Simulation summary

r²SCAN+rVV10 shifted to the HSE06 gap predicts that orthorhombic K4SnSe4 (space group Pnma, no. 62) has a na(589 nm) of 2.18, a nb(589 nm) of 2.14 and a n (E ∥ c, λ = 589 nm) of 2.18.
DD-RSH-CAM gives a Re-on-Al substitution in monoclinic WAlO4 (space group C2/m, no. 12) (1 out of 8) (remark: doubtful) a net spin magnetic moment per cell of 2 μ_B.
r2SCAN meta-GGA predicts that monoclinic Ca2Mg3Pt2 (space group C2/m, no. 12) has a formation energy from the elements of -0.7 eV per atom.
r2SCAN meta-GGA gives orthorhombic Ca2MgAsSb (space group Cmc2_1, no. 36) (at p = 4 GPa) an average volume per atom of 26 Å³/atom.
r²SCAN, against HSE06's band edges predicts that Li on Cd's site in Cd5OS4 (space group I-4m2) has a donor CTL below the CB minimum of 0.85 eV, an acceptor transition level relative to the valence band maximum of 0.89 eV, a depth of the deepest CTL from the closest band edge of 0.85 eV, a defect emission peak energy of 0.37 eV and a classical capture barrier of 0.05 eV.
HSE06 hybrid DFT gives monoclinic CuGa3P2S2 (space group Pm, no. 6) (carriers: electrons) a minimum vertical separation between the two lowest conduction bands near the CBM (HSE06, up to 5 eV) of 0.96 eV.
r2SCAN meta-GGA predicts that TlCr2PaO8 (space group C2/m) has a Nv at 300 K of 2e+20 per cm³, a separation of the two highest valence bands in the VBM spin channel of 0.09 eV and an energy distance to the opposite-spin VBM of 2.30 eV.
r2SCAN meta-GGA predicts that orthorhombic CsAlSiO4 (space group Pna2_1, no. 33) has an average phonon frequency of the Cs atoms of 59 1/cm, an average phonon frequency of the Al atoms of 499 1/cm, an average phonon frequency of the Si atoms of 605 1/cm and an average phonon frequency of the O atoms of 489 1/cm.
r²SCAN+rVV10 gives Cu2MgSiTe4 (space group I-42m) a Cu RMS displacement per axis at 0 K of 0.053 Å, a Mg RMS displacement per axis at 0 K of 0.063 Å, a Si RMS displacement per axis at 0 K of 0.051 Å and a Te RMS displacement per axis at 0 K of 0.040 Å.
r2SCAN meta-GGA predicts that the (010) monoclinic Sr2Co2O5 surface (space group Cc, no. 9) (terminated by 2 O over O) has an E_surf of 0.8 J/m².
r²SCAN+rVV10 gives orthorhombic SrLaPt (space group Pmmn, no. 59) a La quadrupolar coupling magnitude of 15.9 MHz.
r2SCAN meta-GGA gives trigonal InAl3AsSb3 (space group P3m1, no. 156) (keeping the InGa3AsSb3 lattice) an average nearest-neighbor distance of 2.614 Å and an average of the 4 shortest interatomic distances from the Al site of 2.626 Å.
r2SCAN meta-GGA gives LaPd2Au (space group Pmma) a formation energy from the elements of -0.8 eV per atom.
r²SCAN+rVV10 gives monoclinic POF (space group P2_1, no. 4) a mean P on-site force constant of 499 N/m, a mean O on-site force constant of 301 N/m and a mean F on-site force constant of 196 N/m.
r2SCAN meta-GGA predicts that half-Heusler MnNiSb (space group F-43m, no. 216) has a N_3d(EF) of Mn in states/(eV·Mn atom) of 0.22, a N_3d(EF) of Ni in states/(eV·Ni atom) of 0.24, a N_5s(EF) of Sb in states/(eV·Sb atom) of 0.029 and a N_5p(EF) of Sb in states/(eV·Sb atom) of 0.28.
TPSS predicts that trigonal CaMgCo2Si2 (space group P-3m1, no. 164) (at p = 9 GPa) has an average DOS within approximately ±0.2 eV of the Fermi level of 0.492 states/eV per atom, a DOS spin polarization near EF of -4.41 % and a maximum site-projected spin moment of 0.384 μ_B.
r²SCAN+U gives orthorhombic Co2FeF8 (space group Fmm2, no. 42) a conduction-band density-of-states effective mass of 7.1 m0, a 300 K effective density of conduction-band states NC of 4.7e+20 per cm³, an energy of the next same-spin conduction band above the lowest conduction band of 0.19 eV, a valence band DOS mass of 36 m0, a Nv at 300 K of 5.5e+21 per cm³ and a separation of the two highest valence bands in the VBM spin channel of 0.00 eV.
MACE-MPA-0 (machine-learned potential) gives Pt8CuAg3 (space group P-4m2) a highest zone-center phonon frequency of the computed cell of 250.3 1/cm.
r2SCAN meta-GGA gives the (0001) hexagonal Sc2MgN surface (space group P6_3/mmc, no. 194) (remark: on the Sc side of (0001), nearest to Sc) a r2SCAN activation energy for H2 dissociation from the gas phase of 0.092 eV, a r2SCAN dissociative adsorption energy of H2 (adjacent fragments) of -2.94 eV and a r²SCAN transition state energy for dissociative chemisorption of H2 of 0.09 eV.
RPBE gives the (10-10) hexagonal Au2ZnGa2 surface (space group P6_3/mmc, no. 194) (remark: relaxed again to a volume 9% larger than its try's) a H adsorption energy (RPBE) of 0.29 eV.
r²SCAN+rVV10 with HSE06 band edges gives fcc Cu (111) deposited on rhombohedral MoS2 (0001) (remark: this method failed a lab check: a barrier's change between two metals on one substrate) an n-SBH of 0.42 eV and a p-SBH of 0.99 eV.
r2SCAN meta-GGA gives a self-localized electron in schafarzikite-type ZnSb2O4 (remark: no self-trapped carrier was found) a self-trapping energy EST of 0.00 eV.
r2SCAN meta-GGA gives monoclinic Tl2AlPu3O12 (space group C2/m, no. 12) a distance between the nearest aluminum and oxygen atoms of 1.86 Å, a distance between the nearest plutonium and oxygen atoms of 1.88 Å and a distance between the nearest thallium and oxygen atoms of 2.84 Å.
HSE06 hybrid DFT predicts that the (101) surface of CaCr2O4 (space group Pnma) (ending in O over O and Cr, from the bulk band edges) has a surface ionization potential (IP) of 6.8 eV.
r2SCAN meta-GGA gives Ca3Ag2Al (space group P4/mmm) an absorption cross section per unit volume of a small sphere in water from 400 to 700 nm of 34 μm²/μm³ and an absorption cross section per unit volume of a small sphere in water from 700 to 1350 nm of 6.3 μm²/μm³.
r²SCAN+D3(BJ) gives rhombohedral In2Al3N5 (space group R3m, no. 160) (+2% (0001) biaxial strain) (remark: without LO-TO splitting) a highest-frequency Γ mode without LO–TO splitting of 838 1/cm.
r2SCAN meta-GGA gives rhombohedral SrCuF6 (space group R-3m, no. 166) (remark: has imaginary modes) a frequency of the most unstable phonon mode of -88 1/cm.
r²SCAN+rVV10 gives orthorhombic Ba3GaAs3 (space group Pnma, no. 62) a Ba 5p PDOS per atom integrated over occupied states of 6.0, a Ba 5p-band center vs. VBM (occupied states) of -13.15 eV, a Ga 4s PDOS per atom integrated over occupied states of 1.2, a Ga 4s-band center vs. VBM (occupied states) of -6.40 eV, a Ga 4p PDOS per atom integrated over occupied states of 2.0 and an As 4s PDOS per atom integrated over occupied states of 1.7.
r2SCAN meta-GGA gives the Ta–vacancy pair moving on the Ni sublattice in fluorite-type NiSi2 (space group Fm-3m, no. 225) (remark: In r2SCAN the search met a form with two or more host atoms on other elements' sites, 1.7 eV under the path's top) a 3D migration barrier of 2.77 eV and a maximum E_saddle among steps that move the dopant of 2.70 eV.
r²SCAN+rVV10 shifted to the HSE06 gap predicts that trigonal CsGaNpBr6 (space group P312, no. 149) has a long-wavelength limit of the optical refractive index n∞ of 1.89, an electronic contribution to the dielectric constant of 3.58, a 589 nm refractive index of 2.56, a Δn (long-wavelength limit) of 0.117, a birefringence at a wavelength of 589 nm of 0.994 and a photon energy hν at the 1 per micron onset of direct absorption of 2.02 eV.
r²SCAN+rVV10 predicts that rhombohedral CoSc7Br12 (space group R-3, no. 148) has an electron mass m* in the basal (ab) plane of 14 m0 and an electron m* (∥ c) of 6.5 m0.
HSE06+SOC gives electron carriers in hexagonal Sr6GaN5 (space group P6_3/mcm, no. 193) a S (300 K, doping 1e+18 cm⁻³) of -356 uV/K, a S (300 K, doping 1e+19 cm⁻³) of -170 uV/K and a S (300 K, doping 1e+20 cm⁻³) of -52 uV/K.